First-principles data

Task: estimate the r2SCAN with hybrid band edges result for GaN covered by amorphous Hf0.6Nb0.4O1.6N0.4 (remark: a learned potential made the glass; this method failed a lab check: barrier for electrons).
Answer: conduction-edge offset (insulator relative to the semiconductor) 0.688 eV

Task: estimate the r2SCAN+rVV10 with HSE06 band edges result for monoclinic HfZrO4(001) [ferroelectric hafnia (100)] covered by fcc Ni(100) (remark: this method failed a lab check: a barrier's change between two metals on one substrate).
Answer: Schottky barrier to the conduction band 1.55 eV and Schottky barrier to the valence band 4.17 eV

Task: estimate the r2SCAN+rVV10 with HSE06 band edges result for Pm-3m HfIr3(100) on F-43m ZnS(100), fit 2 (remark: this method failed a lab check: a barrier's change between two metals on one substrate).
Answer: Schottky barrier to the conduction band 1.81 eV and Schottky barrier to the valence band 1.59 eV

Task: estimate the r2SCAN+rVV10 with HSE06 band edges result for the In(101)–MoSSe monolayer (S side down) interface (remark: this method failed a lab check: a barrier's change between two contacts, against spectra).
Answer: Schottky barrier to the conduction band 0.166 eV and Schottky barrier to the valence band 1.781 eV

Task: estimate the r2SCAN+rVV10 with HSE06 band edges result for Pnma PdSi(101) on I4/m Ga2Te5(100) (remark: this method failed a lab check: a barrier's change between two metals on one substrate).
Answer: Schottky barrier to the conduction band 1.29 eV and Schottky barrier to the valence band 0.20 eV

Q: What does r2SCAN+rVV10 with HSE06 band edges give for Pm-3m VIr3(111) on P63/mmc LiO(0001) (remark: this method failed a lab check: a barrier's change between two metals on one substrate)?
A: The Schottky barrier to the conduction band is 3.28 eV and the Schottky barrier to the valence band is 1.08 eV.

Task: estimate the r2SCAN with HSE06 band edges result for the Er/ZnSe(001) interface (remark: this method failed a lab check: a barrier's change between two contacts on one III–V crystal; this method failed a lab check: a barrier's change between two nitrides or other such compounds on Si or Ge; 4f levels left out).
Answer: Schottky barrier to the conduction band 0.13 eV and Schottky barrier to the valence band 2.16 eV

Task: estimate the r2SCAN+rVV10 with HSE06 band edges result for P63/mmc C(0001) on P4/nmm SnO(001) (remark: this method failed a lab check: a barrier's change between two metals on one substrate).
Answer: Schottky barrier to the conduction band 0.0916 eV and Schottky barrier to the valence band 0.151 eV

Q: What does r2SCAN with HSE06 band edges give for the TaAl3/diamond(110) interface (remark: this method failed its lab check)?
A: The Schottky barrier to the conduction band is 4.41 eV and the Schottky barrier to the valence band is 0.89 eV.

Task: estimate the r2SCAN+rVV10 with HSE06 band edges result for monoclinic Ag2SiS3(001) covered by cubic MgAg(100) (remark: this method failed a lab check: a barrier's change between two metals on one substrate).
Answer: Schottky barrier to the conduction band 0.970 eV and Schottky barrier to the valence band 1.54 eV

Q: What does r2SCAN with HSE06 band edges give for the Co2Si/InGaP2(110) interface (remark: this method failed a lab check: a barrier's change between two contacts on one III–V crystal; this method failed a lab check: a barrier's change between two nitrides or other such compounds on Si or Ge)?
A: The Schottky barrier to the conduction band is 0.66 eV and the Schottky barrier to the valence band is 1.08 eV.

Task: estimate the r2SCAN with HSE06 band edges result for RhSi on Si(001), with segregated B (remark: this method failed its lab check).
Answer: Schottky barrier to the conduction band 0.79 eV and Schottky barrier to the valence band 0.33 eV

Q: What does r2SCAN+rVV10 with HSE06 band edges give for tetragonal AgTaF6(001) covered by hexagonal V2AlC(0001) (remark: this method failed a lab check: a barrier's change between two metals on one substrate)?
A: The Schottky barrier to the conduction band is 0.89 eV and the Schottky barrier to the valence band is 4.31 eV.

Q: What does r2SCAN with hybrid band edges give for GaN covered by amorphous Sr0.7Y0.3O1.15 (remark: a learned potential made the glass; this method failed a lab check: barrier for electrons)?
A: The conduction-edge offset (insulator relative to the semiconductor) is 1.111 eV.

Task: estimate the r2SCAN+rVV10 with HSE06 band edges result for hexagonal BaAgP(10-10) covered by rhombohedral Ni3S2(10-11) (remark: this method failed a lab check: a barrier's change between two metals on one substrate).
Answer: Schottky barrier to the conduction band 0.977 eV and Schottky barrier to the valence band -0.242 eV

Task: estimate the r2SCAN+rVV10 with HSE06 band edges result for R-3m LiPb(11-20) on Fm-3m LiF(100), fit 2 (remark: this method failed a lab check: a barrier's change between two metals on one substrate).
Answer: Schottky barrier to the conduction band 5.33 eV and Schottky barrier to the valence band 6.52 eV

Task: estimate the r2SCAN with HSE06 band edges result for the NbGa3/BeTe(001) interface (remark: this method failed its lab check).
Answer: Schottky barrier to the conduction band 1.14 eV and Schottky barrier to the valence band 1.27 eV

Task: estimate the r2SCAN with hybrid band edges result for 4H-SiC covered by amorphous Sc0.8B0.2O1.5 (remark: a learned potential made the glass; this method failed a lab check: barrier for electrons).
Answer: conduction-edge offset (insulator relative to the semiconductor) 1.08 eV

Q: What does r2SCAN+rVV10 with HSE06 band edges give for orthorhombic NaAlF4(010) covered by body-centered cubic Ta(110) (remark: this method failed a lab check: a barrier's change between two metals on one substrate)?
A: The Schottky barrier to the conduction band is 2.94 eV and the Schottky barrier to the valence band is 6.36 eV.

Task: estimate the r2SCAN with HSE06 band edges result for the TaSi2/CdZnTe2(110) interface (remark: this method failed a lab check: a barrier's change between two contacts on one III–V crystal; this method failed a lab check: a barrier's change between two nitrides or other such compounds on Si or Ge).
Answer: Schottky barrier to the conduction band 0.427 eV and Schottky barrier to the valence band 1.05 eV

Task: estimate the r2SCAN+rVV10 with HSE06 band edges result for tetragonal AgGaS2(110) covered by tetragonal NbAs(101) (remark: this method failed a lab check: a barrier's change between two metals on one substrate).
Answer: Schottky barrier to the conduction band 1.14 eV and Schottky barrier to the valence band 1.13 eV

Q: What does r2SCAN with HSE06 band edges give for the Ta3Sn/diamond(100) interface (remark: this method failed its lab check)?
A: The Schottky barrier to the conduction band is 3.79 eV and the Schottky barrier to the valence band is 1.50 eV.

Q: What does r2SCAN+rVV10 with HSE06 band edges give for cubic K2Pt(111) covered by cubic TaIr3(111) (remark: this method failed a lab check: a barrier's change between two metals on one substrate)?
A: The Schottky barrier to the conduction band is 0.182 eV and the Schottky barrier to the valence band is 1.64 eV.

Task: estimate the r2SCAN+rVV10 with HSE06 band edges result for Fm-3m Pt(111) on R-3c TeO3(0001) (remark: this method failed a lab check: a barrier's change between two metals on one substrate).
Answer: Schottky barrier to the conduction band 0.321 eV and Schottky barrier to the valence band 2.83 eV